Computed values

formula & symmetry & functional & result \\
\hline
Ti$_6$CuZn$_2$ & I4/mmm, No. 139 & PBEsol & cell volume V (Z = 2) 277.0 Å³ \\
Sn$_2$Sb$_2$Te$_4$S & P-3m1, No. 164 & r2SCAN+rVV10 & conventional cell volume 279.8 Å³; number of atoms in the cell 9 \\